First-principles data

NbWMo2 (space group #44) was studied in PET-OMAD-S (machine-learned potential), where its lowest ω_opt(Γ) (< 0 if imaginary) equals 150.8 1/cm.
Ti2MoZn3 (space group #123) was studied in PBEsol, where its lowest ω_opt(Γ) (< 0 if imaginary) equals 95.56 1/cm, its phonon-limited resistivity along the c axis at 300 K equals 64.17 μΩ cm, its λ_ep equals 0.737 and its conduction-electron mean free path at 300 K equals 5.104 nm.
Within PBEsol, Ir2Si (space group #225) is found to have a lowest ω_opt(Γ) (< 0 if imaginary) of 160.7 1/cm.
In2Ge2O7 (space group Fd-3m) was studied in r2SCAN, where its lowest ω_opt(Γ) (< 0 if imaginary) equals 52.29 1/cm.
InMnGaF6 (space group P312) (-1.5% biaxial strain in the (0001) plane) was studied in r2SCAN, where its lowest ω_opt(Γ) (< 0 if imaginary) equals 50.63 1/cm.
Within r2SCAN, SrCaPt3Zn (space group #160) (-0.75% uniaxial deformation along [1-100]) is found to have a lowest ω_opt(Γ) (< 0 if imaginary) of 74.42 1/cm.
Within MACE-MPA-0 (machine-learned potential), RbCd4P2As (space group R-3m) is found to have a lowest ω_opt(Γ) (< 0 if imaginary) of 37.12 1/cm.
La2TiZnAs2O2 (space group #115) was studied in HSE06, where its lowest ω_opt(Γ) (< 0 if imaginary) equals 62.56 1/cm.
Within rVV10, Ta2CTe2 (space group R-3m) (on the lattice of Ta2CSe2) is found to have a lowest ω_opt(Γ) (< 0 if imaginary) of 88.95 1/cm.
Within PBEsol, ordered Cs0.5K1.5AuSb (space group #6) (lattice fixed to that of CsK3Au2As2) is found to have a lowest ω_opt(Γ) (< 0 if imaginary) of 41.49 1/cm.
Na4H2O2BrCl (space group #6) ([010] axis strained by -3%, remaining dimensions unchanged) was studied in CAM-B3LYP, where its lowest ω_opt(Γ) (< 0 if imaginary) equals 68.94 1/cm.
Within vdW-DF2, Pd2PtSn (space group #123) (ε_biax = -4.5% in the (001) plane, all other strains zero) is found to have a lowest ω_opt(Γ) (< 0 if imaginary) of 82.77 1/cm.
Ca4Ru (space group #221) was studied in PBEsol, where its lowest ω_opt(Γ) (< 0 if imaginary) equals 38.27 1/cm.
AuGaSSe (space group #24) (lattice fixed to that of AgGaSSe) was studied in SevenNet-0 (machine-learned potential), where its lowest ω_opt(Γ) (< 0 if imaginary) equals -29.59 1/cm.
Within PET-OMAD-S (machine-learned potential), TiIrRhIn (space group I-4m2) (+1% biaxial strain in the (001) plane) is found to have a lowest ω_opt(Γ) (< 0 if imaginary) of 136.2 1/cm.
NbSi5Mo2Ru4 (space group #139) was studied in PET-OMAD-S (machine-learned potential), where its lowest ω_opt(Γ) (< 0 if imaginary) equals 100.5 1/cm.
ordered Cd0.8Hg0.2S0.2Se0.8 (space group #160) was studied in HSE06, where its lowest ω_opt(Γ) (< 0 if imaginary) equals 22.26 1/cm.
KAsF4 (space group #5) (+0.75% equibiaxial strain in (001)) was studied in r2SCAN+D3(BJ)-ATM, where its lowest ω_opt(Γ) (< 0 if imaginary) equals 97.92 1/cm, its mean electronic dielectric constant ε_∞ equals 2.157 and its long-wavelength index of refraction (isotropic average) equals 1.469.
Within PBEsol, ordered Mg0.75Zn0.25O (space group #47) (at p = 8 GPa) is found to have a lowest ω_opt(Γ) (< 0 if imaginary) of 168.0 1/cm, a κ_l,avg (300 K) of 26.54 W/(m·K) and an isotopically pure lattice thermal conductivity κ_pure at 300 K, averaged over x, y and z of 27.84 W/(m·K).
Within r2SCAN, Sr2Hf3S8 (space group #12) is found to have a lowest ω_opt(Γ) (< 0 if imaginary) of 60.72 1/cm, a mean electronic dielectric constant ε_∞ of 5.628 and a long-wavelength index of refraction (isotropic average) of 2.372.
BiGaTe3 (space group #36) was studied in r2SCAN+D3(BJ), where its lowest ω_opt(Γ) (< 0 if imaginary) equals 15.53 1/cm.
Within EAM (force field), Co4Ni (space group #71) is found to have a lowest ω_opt(Γ) (< 0 if imaginary) of 101.1 1/cm.
Within r2SCAN, In4Bi (space group #164) (-1.6% uniaxial deformation along [1-100]) is found to have a lowest ω_opt(Γ) (< 0 if imaginary) of 14.67 1/cm.
vanadium monoboride (space group #62) was studied in r2SCAN, where its lowest ω_opt(Γ) (< 0 if imaginary) equals 272.5 1/cm.
Within PET-OMAD-S (machine-learned potential), molybdenum triselenide (space group #14) is found to have a lowest ω_opt(Γ) (< 0 if imaginary) of 14.54 1/cm.
Within PBEsol, Rb4BeAsP (space group #160) is found to have a lowest ω_opt(Γ) (< 0 if imaginary) of 38.27 1/cm.
Ni3SnN (space group Pm-3m) (+3% biaxial strain in the (111) plane) was studied in r2SCAN, where its lowest ω_opt(Γ) (< 0 if imaginary) equals -79.10 1/cm.
La2Co4Ge3As (space group #38) was studied in PBEsol, where its lowest ω_opt(Γ) (< 0 if imaginary) equals 89.03 1/cm.
Ba5Sb2OS (space group #123) was studied in MACE-MPA-0 (machine-learned potential), where its lowest ω_opt(Γ) (< 0 if imaginary) equals -98.03 1/cm.
BaMgBiF (space group P4/nmm) was studied in PET-MAD-S 1.6 (machine-learned potential), where its lowest ω_opt(Γ) (< 0 if imaginary) equals 54.21 1/cm.
K2NaYI6 (space group #146) was studied in PET-MAD-S 1.6 (machine-learned potential), where its lowest ω_opt(Γ) (< 0 if imaginary) equals 26.50 1/cm.
Within MACE-MPA-0 (machine-learned potential), Fe3Co2Ni (space group #164) is found to have a lowest ω_opt(Γ) (< 0 if imaginary) of 129.9 1/cm.